When InMnGaF6 [P312] is calculated with MS2, the conventional cell volume (9 atoms) is 150.2 Å³.
We ran SCAN on SiGe [P4̄m2, tetragonal] and found that its conventional cell volume is 169.2 Å³ and its number of formula units Z is 4.